Computed values

crystal  symmetry  method  unit cell volume (Z = 4) [Å³]
monoclinic LiCr2(PO4)3  Cc  r2SCAN+U  835.9